Hg₂Ge₂As₃P (No. 5) by MACE-MPA-0 (machine-learned potential) -> unit-cell volume 407.0 Å³, number of formula units Z 2
Mg₂Nb₂S₇ (No. 12) by PET-OMat-S (machine-learned potential) -> volume of the unit cell 555.1 Å³, number of formula units Z 2, volume per atom 25.23 Å³
Mn₂Ta₂CSi₂ (No. 139) by DFT (PBEsol) -> volume of the unit cell (Z = 2) 174.6 Å³
Er₂GaTe (No. 63) by DFT (r2SCAN) -> cell volume V 407.7 Å³, number of atoms in the cell 16, volume per atom 25.48 Å³